Q: What does GGA-PBEsol give for PdRuV6 (Pm-3, cubic)?
A: The Poisson's ratio (Hill average) is 0.303, the longitudinal speed of sound in a polycrystal is 6.778 km/s, the transverse speed of sound in a polycrystal is 3.604 km/s and the elastic Debye temperature is 506.8 K.